DFT results

According to DFT-r2SCAN, a (100) slab of zircon-type LuAsO4 has a surface energy per unit area of 0.7 J/m².